DFT results

DFT (r2SCAN) gives Sr2PuNbO6 [C2/m] a hole effective mass at 18° from the normal to the bc plane of 6.1 mₑ, a m$_h$* along b of 12 mₑ and a hole effective mass at 18° from the c axis of 12 mₑ.
r2SCAN+U gives Ag$_2$MnF$_6$ [P$\bar{3}$] a hole eff. mass (ab plane) of 12 mₑ and a hole effective mass along c of 12 mₑ.